{"compound": "spinel MnRh2O4", "method": "r2SCAN+U", "bulk/shear modulus ratio": 3.74, "longitudinal sound velocity [km s⁻¹]": 6.19, "transverse elastic wave velocity v_t [km s⁻¹]": 2.75, "Debye-averaged speed of sound [km s⁻¹]": 3.10, "Debye temperature [K]": 409, "lower limit of lattice thermal conductivity [W m-1 K-1]": 1.3}
{"compound": "Zr2AgAl2", "space_group": "P4/mbm, tetragonal", "method": "DFT (r2SCAN)", "ρ × λ (worst axis) [×10⁻¹⁶ Ω m²]": 44.3}
{"compound": "EuAgP", "space_group": "P63/mmc", "method": "DFT (r2SCAN)", "phosphorus 3p band centre (filled states only, Fermi level at zero) [eV]": -3.31}
{"compound": "HgAl4As4S", "space_group": "R3m, rhombohedral", "method": "MACE-MPA-0 (machine-learned potential)", "min. optical phonon freq. at Γ (imag. as negative) [1/cm]": 22.49}